First-principles data

formula	space group	theory	remark	result
NdBO₃	Pnma	r2SCAN	4f moments left out	magnetic moment per formula unit 0.00 μB
Cd₄Zn₉Mn₂Ge₃S₁₈	P3m1	r2SCAN	-	total magnetic moment per formula unit 0.00 μB
Zn₃V₂O₈	Cmce	PBE+U	-	net magnetisation per formula unit 0.00 μB
UNTe	P4/nmm	HSEsol	-	magnetic moment per formula unit 1.02 μB
MgCl2	Pnma	HSE06	-	net magnetisation per formula unit 0.00 μB
Fe₃AlGe	R3̄m	PBEsol	other calculations of this phase find no net moment	total magnetic moment per formula unit 4.86 μB
Na₃TlBr₄	R3̄m	r2SCAN+rVV10	-	net magnetic moment 0.00 μB/formula unit
Egyptian blue (CaCuSi₄O₁₀)	-	r2SCAN+U	-	total magnetic moment 1.00 μB/formula unit
CrCu₃Te₄	P4̄3m	r2SCAN	other calculations of this phase find no net moment	total spin moment 1.11 μB per formula unit
MnFeF6	R-3	PBEsol	not the ground state	net magnetic moment 7.80 μB/formula unit
Ni3Ga	Pm-3m	HISS	-	magnetic moment 1.28 μB/formula unit
NaMnCl₃	R3̄	r2SCAN+rVV10	other calculations of this phase find no net moment	total spin moment 5.0 μB per formula unit